DFT results

Compound	Symmetry	Method	Result
Al7VO12	R3	r2SCAN+U	volume of the conventional unit cell (hexagonal axes) 523.2 Å³; number of formula units Z 3
LiBiTiO4	P2_1/c	r2SCAN+rVV10	volume of the conventional unit cell (28 atoms) 342.4 Å³
RbLiCd3O4	Cm	r2SCAN	volume of the conventional unit cell (18 atoms) 278.8 Å³
Co3NiGa2	P-3m1	r2SCAN	volume of the conventional unit cell (6 atoms) 68.07 Å³
CrSi2	Fddd	PBEsol	volume of the conventional unit cell (24 atoms) 277.8 Å³
TiNiGeSi	Pmn2_1	PBEsol	volume of the conventional unit cell 107.6 Å³; number of atoms in the cell 8
Ag2In2Sn	Cm	PBE	volume of the conventional unit cell 230.5 Å³; number of formula units Z 2
Sr3CaSn4O12	Pm	HSE06	volume of the conventional unit cell 259.8 Å³; number of formula units Z 1
GeScSbSe2Te2	F222	PBE	volume of the conventional unit cell 799.1 Å³; number of atoms in the cell 28; volume per atom 28.54 Å³
Li2CaTiO4	I-42m	r2SCAN+U	volume of the conventional unit cell (16 atoms) 177.9 Å³
CeRhAs	Pnma	SCAN	volume of the conventional unit cell 237.4 Å³; number of atoms in the cell 12; volume per atom 19.78 Å³
Mg2Hg3S4Se	Imm2	HSE06	volume of the conventional unit cell (20 atoms) 505.9 Å³; volume per atom 25.29 Å³